Compound  Space group  Functional  Phonon energy below which half of the resistivity at 77 K lies [meV]
YGa2  #191  r2SCAN  9.1
Sc2CoNiAl  Imm2  r2SCAN  18